Compound & Symmetry & Theory & Remark & Result \\
\hline
orthorhombic La$_{2}$AuZnGe$_{2}$ & No. 25 & r2SCAN & - & elastic modulus c$_{44}$ 53.6 GPa; elastic modulus c$_{55}$ 44.1 GPa; elastic modulus c$_{66}$ 46.2 GPa \\
Cu5AlP & P4/mmm & r2SCAN & - & elastic modulus c$_{11}$ 211 GPa; elastic modulus c$_{12}$ 86.1 GPa; elastic modulus c$_{13}$ 122 GPa; elastic modulus c$_{33}$ 174 GPa; elastic modulus c$_{44}$ 77.8 GPa; elastic modulus c$_{66}$ 55.2 GPa \\
monoclinic Zr$_{5}$Rh & No. 12 & r2SCAN & - & elastic modulus c$_{11}$ 184 GPa; elastic modulus c$_{12}$ 81.7 GPa; elastic modulus c$_{13}$ 65.2 GPa; elastic modulus c$_{22}$ 166 GPa; elastic modulus c$_{23}$ 71.2 GPa; elastic modulus c$_{33}$ 144 GPa \\
Ba2SrIr & Immm & r2SCAN+rVV10 & - & elastic modulus c$_{11}$ 38.7 GPa; elastic modulus c$_{12}$ 8.9 GPa; elastic modulus c$_{13}$ 8.9 GPa; elastic modulus c$_{22}$ 52.6 GPa; elastic modulus c$_{23}$ 5.7 GPa; elastic modulus c$_{33}$ 16.0 GPa \\
tetragonal La$_{2}$TiIr$_{4}$Ga$_{3}$ & No. 115 & r2SCAN & - & elastic modulus c$_{11}$ 199 GPa; elastic modulus c$_{12}$ 101 GPa; elastic modulus c$_{13}$ 118 GPa; elastic modulus c$_{33}$ 202 GPa; elastic modulus c$_{44}$ 28.9 GPa; elastic modulus c$_{66}$ 52.5 GPa \\
Zr3Au4Ga2 & C2/m & r2SCAN & - & elastic modulus c$_{46}$ -14.3 GPa \\
Y2CoIrGa & Imm2 & r2SCAN & - & elastic modulus c$_{11}$ 167 GPa; elastic modulus c$_{12}$ 84.1 GPa; elastic modulus c$_{13}$ 90.2 GPa; elastic modulus c$_{22}$ 162 GPa; elastic modulus c$_{23}$ 65.7 GPa; elastic modulus c$_{33}$ 185 GPa \\
tetragonal BiSn$_{4}$Se$_{5}$ & No. 79 & r2SCAN+rVV10 & elastically unstable & elastic modulus c$_{11}$ 104 GPa; elastic modulus c$_{12}$ 33.1 GPa; elastic modulus c$_{13}$ 14.5 GPa; elastic modulus c$_{33}$ 70.3 GPa; elastic modulus c$_{44}$ -1.6 GPa; elastic modulus c$_{66}$ 22.5 GPa \\